Simulation summary

At the r2SCAN and HSE06 level, BaAgSe2O6 (space group C2/c) shows a highest polar longitudinal optical phonon frequency of 847 cm^-1.
According to r2SCAN and r2SCAN+rVV10, gallium sulfide (Ga2S3) (space group Cm) has a highest polar longitudinal optical phonon frequency of 438 cm^-1. Experiment gives Ga2S3 (γ, F-43m) a zone-centre LO phonon of 10.8 THz (298 K, infrared reflectivity).
According to r2SCAN and r2SCAN+rVV10, HgCuSI (space group Pna21) has a highest polar longitudinal optical phonon frequency of 352 cm^-1.
According to r2SCAN+rVV10 and HSE06, Cs2ReCl6 (space group Fm-3m) has a highest polar longitudinal optical phonon frequency of 322 cm^-1.